First-principles data

Ca2Al2O5 (Ima2) by DFT-r2SCAN -> thermal pressure coefficient along the a axis at 300 K 5.8 MPa/K, compressive thermal stress along b per unit temperature rise in a fixed cell at 300 K 3.5 MPa/K, thermal pressure slope ∂P_th/∂T along c at 300 K 4.0 MPa/K
MnAl₂Te₄ (I4̄2m, #121) by r2SCAN+rVV10 -> thermal pressure coefficient along the a axis at 300 K 0.80 MPa/K, compressive thermal stress along b per unit temperature rise in a fixed cell at 300 K 0.80 MPa/K, thermal pressure slope ∂P_th/∂T along c at 300 K 0.72 MPa/K
V₃SiC (Cmcm, #63) by DFT-r2SCAN -> thermal pressure coefficient along the a axis at 300 K 3.6 MPa/K, compressive thermal stress along b per unit temperature rise in a fixed cell at 300 K 5.3 MPa/K, thermal pressure slope ∂P_th/∂T along c at 300 K 4.8 MPa/K
Sn4P3 (R-3m) by DFT-r2SCAN -> thermal pressure coefficient along the a axis at 300 K 3.0 MPa/K, compressive thermal stress along b per unit temperature rise in a fixed cell at 300 K 3.0 MPa/K, thermal pressure slope ∂P_th/∂T along c at 300 K 2.7 MPa/K
Bi2Si3O9 (P63/m) by DFT-r2SCAN -> thermal pressure coefficient along the a axis at 300 K 1.2 MPa/K, compressive thermal stress along b per unit temperature rise in a fixed cell at 300 K 1.2 MPa/K, thermal pressure slope ∂P_th/∂T along c at 300 K 0.76 MPa/K
L10 FePt by DFT-r2SCAN -> thermal pressure coefficient along the a axis at 300 K 8.2 MPa/K, compressive thermal stress along b per unit temperature rise in a fixed cell at 300 K 8.2 MPa/K, thermal pressure slope ∂P_th/∂T along c at 300 K 5.7 MPa/K